Simulation summary

PBE run on monoclinic CdAg4SrO4 [C2] finished: unit-cell volume = 379.9 Å³, number of formula units Z = 2
r²SCAN+rVV10 run on monoclinic BC8N [Pm] finished: unit-cell volume (80 atoms) = 698.4 Å³, volume per atom = 8.730 Å³
PET-OMat-S (machine-learned potential) run on tetragonal Cr7V [I4/mmm] finished: unit-cell volume (Z = 2) = 187.6 Å³
r²SCAN+rVV10 run on C7H15F6N2O2P [P21] finished: unit-cell volume = 545.8 Å³, number of formula units Z = 2
r2SCAN run on CaFeO4 [I41/a] finished: unit-cell volume = 293.3 Å³, number of atoms in the cell = 24
r²SCAN+rVV10 run on tetragonal ZnNi2Mo [P4/mmm] finished: unit-cell volume (4 atoms) = 48.42 Å³, volume per atom = 12.11 Å³
PBEsol run on tetragonal AgNa2PO4 [I-42m] finished: unit-cell volume = 217.7 Å³, number of formula units Z = 2, volume per atom = 13.61 Å³
LDA run on LaPbBi2 [P4/mmm] finished: unit-cell volume (4 atoms) = 117.0 Å³, volume per atom = 29.25 Å³
RPBE run on Cu [Fm-3m] finished: unit-cell volume = 49.60 Å³, number of atoms in the cell = 4
r²SCAN+rVV10 run on orthorhombic GaZnCuTi [Pmmm] finished: unit-cell volume = 56.23 Å³, number of atoms in the cell = 4, volume per atom = 14.06 Å³
vdW-DF3-opt1 run on tetragonal InCdAg2La [P4/mmm] finished: unit-cell volume = 238.9 Å³, number of atoms in the cell = 10
optB88-vdW run on trigonal AlHgSI [P3m1] finished: unit-cell volume (4 atoms) = 121.4 Å³
r2SCAN run on monoclinic V3Ga2MgO8 [C2/m] finished: unit-cell volume (28 atoms) = 289.0 Å³
r²SCAN+rVV10 run on tetragonal Al3AgRu4Ti2 [P4mm] finished: unit-cell volume = 142.3 Å³, number of atoms in the cell = 10
PET-OMAD-S (machine-learned potential) run on Ti8C5 [R-3m] finished: unit-cell volume (hexagonal axes, Z = 3) = 470.3 Å³
PET-MAD-S 1.6 (machine-learned potential) run on orthorhombic NbBaB4 [Cmmm] finished: unit-cell volume = 142.0 Å³, number of atoms in the cell = 12
MACE-MPA-0 (machine-learned potential) run on rhombohedral Zr2Si3C5 [R3m] finished: unit-cell volume (hexagonal axes) = 388.8 Å³, number of formula units Z = 3
r²SCAN+D3(BJ) run on SeO2 [Pmc21] finished: unit-cell volume (12 atoms) = 168.2 Å³
PBEsol run on monoclinic TiHfY4Ca2P8 [C2/m] finished: unit-cell volume = 658.0 Å³, number of atoms in the cell = 32
r²SCAN+rVV10 run on monoclinic Al4CdP4Se [Cm] finished: unit-cell volume = 432.4 Å³, number of atoms in the cell = 20
MACE-MPA-0 (machine-learned potential) run on BeHgZn2S4 [R3m] finished: unit-cell volume (hexagonal axes) = 486.3 Å³, number of formula units Z = 3, volume per atom = 20.26 Å³
SevenNet-0 (machine-learned potential) run on trigonal AgCo2Ru [P3m1] finished: unit-cell volume = 54.04 Å³, number of atoms in the cell = 4
r2SCAN run on monoclinic Pt4Ca5 [C2/m] finished: unit-cell volume (18 atoms) = 429.8 Å³
PBEsol run on orthorhombic Zn2SrBaO2S2 [Amm2] finished: unit-cell volume = 288.0 Å³, number of formula units Z = 2, volume per atom = 18.00 Å³